Calculated properties

Crystal & Space group & System & Theory & Remark & Result \\
\hline
In1 Mg2 Sr3 & P$\bar{3}$m1, #164 & - & r2SCAN & - & ratio of the second-largest to the largest principal plasma energy 0.98; integrated solar absorptance A$_{sol}$ of an optically flat surface 36 %; visible light transmission (VLT) at 200 nm film thickness 0.00 %; plasmonic figure of merit −ε′/ε″ at 555 nm 0.85; R at 555 nm 66 %; difference in %R between polarizations (λ = 555 nm) 3 points \\
HgZn3Te4 & R3m & - & r2SCAN & - & volume 30.2 A^3/atom \\
Ba1 Ge4 Pd2 Si2 Sr1 & Amm2, #38 & - & SevenNet-0 (machine-learned potential) & - & volume 20.9 A^3/atom \\
P63/mcm Zr5Al3C(10-11) on F-43m SiC(110) & - & - & r2SCAN+rVV10 & this method failed a lab check: work of separation & W$_{sep}$ 3.42 J/m^2 \\
Pt6 V1 Zn1 & P4/mmm, #123 & - & r2SCAN & - & mean V Bader volume 8.9 Å³; mean Pt Bader volume 16.5 Å³; mean Zn Bader volume 10.0 Å³ \\
Ni1 O8 S2 Tl1 & C2/m, #12 & - & r2SCAN+U & - & density of states at the Fermi energy including spin-orbit interaction 0.08 per eV per atom \\
Sb1 Si1 Te3 & R$\bar{3}$, #148 & free-standing 2D crystal, 1 layer & optPBE-vdW & - & energy of cleavage 0.29 J/m^2 \\
Cr1 Nb1 & Pm$\bar{3}$m, #221 & - & PBEsol & - & bulk elastic modulus 222 GPa \\